DFT results

## RbWCl<sub>6</sub> (space group R-3)
r2SCAN+rVV10 results
net magnetic moment: 0.00 μB/formula unit

## CaSn(OH)<sub>2</sub>S<sub>2</sub> (space group P-3m1)
r2SCAN+rVV10 results
total spin moment: 0.00 μB/formula unit

## GeAs<sub>2</sub> (space group Pmc2<sub>1</sub>)
optB86b-vdW results
magnetic moment: 0.00 μB per formula unit

## quaternary Heusler MnFeCoGa (space group F-43m)
r²SCAN results
remark: the magnetic order is undecided
total spin moment per formula unit: 0.00 μB

## SrGa4 (space group I4/mmm)
GGA-PBE results
magnetic moment per formula unit: 0.00 μB

## Sc3InS6 (space group C2/c)
HSE results
total spin moment: 0.00 μB/formula unit

## Ag<sub>7</sub>ZnCr<sub>8</sub>Hf<sub>8</sub>S<sub>32</sub> (space group Fmm2)
r²SCAN results
remark: the magnetic order is undecided
total spin moment per formula unit: 24.23 μB

## Ti3Nb3Pb2 (space group R32)
WC results
net moment per formula unit: 0.00 μB

## TaMn<sub>2</sub>Fe<sub>6</sub> (space group Cmc2<sub>1</sub>)
r²SCAN results
magnetic moment per formula unit: 16.89 μB

## Cu<sub>2</sub>BeSnTe<sub>4</sub> (space group I-42m)
r2SCAN+rVV10 results
total magnetic moment: 0.00 μB per formula unit

## Na<sub>3</sub>Fe<sub>5</sub>O<sub>9</sub> (space group P-1)
r2SCAN+U results
remark: the magnetic order is undecided
net magnetic moment per f.u.: 0.00 μ_B

## Pt<sub>3</sub>Fe<sub>2</sub>Ni<sub>5</sub> (space group P4/mmm)
GGA-PBEsol results
remark: another spin order may be lower
net magnetic moment: 8.96 μB per formula unit

## Sc2B3H (space group Cmcm)
r²SCAN results
magnetic moment: 0.00 μB/formula unit

## TiCu<sub>3</sub> (space group Pm-3m)
r²SCAN results
magnetic moment: 1.61 μB/formula unit

## CoFeF<sub>6</sub> (space group P-1)
r2SCAN+U results
total spin moment: 1.00 μB/formula unit

## LuAgSe<sub>2</sub> (space group R3m)
r2SCAN+rVV10 results
net magnetic moment per f.u.: 0.00 μ_B

## Mn<sub>6</sub>NiBi<sub>2</sub> (space group P-62m)
HSE results
remark: not the ground state; doubtful: it relaxed to a cell whose proportions differ from the given one's by over 8%
net moment per formula unit: 27.76 μB

## Li5NiOF5 (space group P4/mmm)
r2SCAN+U results
total spin moment: 0.00 μB per formula unit

## Al<sub>2</sub>WO<sub>6</sub> (space group P-31m)
r2SCAN+U results
magnetic moment: 0.00 μB/formula unit

## MnFePb2 (space group P4/mmm)
WC results
remark: another spin order may be lower
net magnetic moment: 6.19 μB/formula unit

## Heusler Ni<sub>2</sub>TiIn
PBE0 results
total magnetic moment: 1.03 μB per formula unit

## Li5InS4 (space group Pmmn)
r2SCAN+rVV10 results
magnetic moment: 0.00 μB/formula unit

## Sc<sub>3</sub>ZrZn<sub>4</sub> (space group P4/mmm)
r²SCAN results
magnetic moment: 0.39 μB/formula unit

## PbYCuS3 (space group Cmcm)
HSE results
magnetic moment: 0.00 μB per formula unit